* FeGaRuO6 (space group P-31c): r²SCAN+U number of electrons in occupied 3d states per Fe atom 5.6, iron 3d band centre (filled states only, Fermi level at zero) -6.18 eV, number of electrons in occupied 4s states per Ga atom 0.5, gallium 4s band centre (filled states only, Fermi level at zero) -6.16 eV, number of electrons in occupied 4p states per Ga atom 0.6, gallium 4p band centre (filled states only, Fermi level at zero) -4.68 eV
* tetragonal BaAg2PbF8 (space group I-4): r2SCAN meta-GGA number of electrons in occupied 6p states per Pb atom 0.7, barycentre of the filled part of the Pb 6p band referenced to the valence band edge E_v -5.19 eV, number of electrons in occupied 2p states per F atom 5.7, barycentre of the filled part of the F 2p band referenced to the valence band edge E_v -3.59 eV
* triclinic C12H19BiCl2N2 (space group P-1): r²SCAN+rVV10 number of electrons in occupied 6s states per Bi atom 1.9, barycentre of the filled part of the Bi 6s band referenced to the valence band edge E_v -8.58 eV, number of electrons in occupied 6p states per Bi atom 1.8, barycentre of the filled part of the Bi 6p band referenced to the valence band edge E_v -2.14 eV, number of electrons in occupied 3p states per Cl atom 5.6, barycentre of the filled part of the Cl 3p band referenced to the valence band edge E_v -1.42 eV
* triclinic C26H34Br2N2 (space group P-1): r²SCAN+rVV10 number of electrons in occupied 2p states per C atom 2.9, barycentre of the filled part of the C 2p band referenced to the valence band edge E_v -4.74 eV, number of electrons in occupied 1s states per H atom 0.7, barycentre of the filled part of the H 1s band referenced to the valence band edge E_v -5.14 eV, number of electrons in occupied 2p states per N atom 3.8, barycentre of the filled part of the N 2p band referenced to the valence band edge E_v -3.83 eV
* triclinic C10H14Cd2Cl4CuN4O8 (space group P-1): r²SCAN+rVV10 number of electrons in occupied 3d states per Cu atom 9.2, barycentre of the filled part of the Cu 3d band referenced to the valence band edge E_v -2.19 eV, number of electrons in occupied 4d states per Cd atom 10, barycentre of the filled part of the Cd 4d band referenced to the valence band edge E_v -7.13 eV, number of electrons in occupied 2p states per C atom 2.2, barycentre of the filled part of the C 2p band referenced to the valence band edge E_v -5.89 eV
* tetragonal LaNi2Sn2 (space group I4/mmm): r2SCAN meta-GGA number of electrons in occupied 5s states per Sn atom 1.4, tin 5s band centre (filled states only, Fermi level at zero) -7.79 eV, number of electrons in occupied 5p states per Sn atom 2.9, tin 5p band centre (filled states only, Fermi level at zero) -2.83 eV
* monoclinic Ba2SnAs2 (space group P21/c): r²SCAN+rVV10 number of electrons in occupied 5p states per Ba atom 6.0, barycentre of the filled part of the Ba 5p band referenced to the valence band edge E_v -13.28 eV, number of electrons in occupied 5s states per Sn atom 1.5, barycentre of the filled part of the Sn 5s band referenced to the valence band edge E_v -7.25 eV, number of electrons in occupied 5p states per Sn atom 2.7, number of electrons in occupied 4s states per As atom 1.7
* TiIrPdGa (space group I-4m2): r2SCAN meta-GGA number of electrons in occupied 3d states per Ti atom 2.8, titanium 3d band centre (filled states only, Fermi level at zero) -2.79 eV, number of electrons in occupied 5d states per Ir atom 8.0, iridium 5d band centre (filled states only, Fermi level at zero) -3.37 eV, number of electrons in occupied 4d states per Pd atom 9.2, palladium 4d band centre (filled states only, Fermi level at zero) -4.25 eV
* cubic ScHfRhCu (space group F-43m): r2SCAN meta-GGA number of electrons in occupied 3d states per Sc atom 1.8, scandium 3d band centre (filled states only, Fermi level at zero) -2.48 eV, number of electrons in occupied 5d states per Hf atom 3.0, hafnium 5d band centre (filled states only, Fermi level at zero) -2.61 eV, number of electrons in occupied 4d states per Rh atom 8.3, rhodium 4d band centre (filled states only, Fermi level at zero) -3.14 eV
* triclinic C7H9ClN4O (space group P-1): r²SCAN+rVV10 number of electrons in occupied 2p states per N atom 3.5, barycentre of the filled part of the N 2p band referenced to the valence band edge E_v -5.09 eV, number of electrons in occupied 3p states per Cl atom 5.7, barycentre of the filled part of the Cl 3p band referenced to the valence band edge E_v -0.60 eV
* SnP2O7 (space group P-1): r2SCAN meta-GGA number of electrons in occupied 2p states per O atom 5.0, barycentre of the filled part of the O 2p band referenced to the valence band edge E_v -2.61 eV
* trigonal RhPdBi2 (space group P-3m1): r2SCAN meta-GGA number of electrons in occupied 4d states per Rh atom 8.5, rhodium 4d band centre (filled states only, Fermi level at zero) -2.34 eV, number of electrons in occupied 4d states per Pd atom 9.3, palladium 4d band centre (filled states only, Fermi level at zero) -3.21 eV, number of electrons in occupied 6s states per Bi atom 1.8, bismuth 6s band centre (filled states only, Fermi level at zero) -11.27 eV